Computed values

Crystal	Symmetry	Case	Functional	Result
ordered Sr₀.₅Ca₁.₅GeO₄	#38	-	MACE-MPA-0 (machine-learned potential)	highest zone-centre vibration of the computed cell 762.2 cm⁻¹; energy of mixing from Ca2GeO4 and Sr2GeO4 in the I4/mmm structure 9.743 meV/atom
InGaSnF₆	#156	-	r2SCAN+rVV10	distance to the next valence band 1.44 eV
orthorhombic FeSi₂	-	(100) biaxial strain, ε∥ = +3%, ε⊥ = 0	GLLB-SC	mean electron mass 4.23 electron masses
CrSeBr	C2/m	spins parallel	GGA-PBEsol	net moment 1.00 μB per atom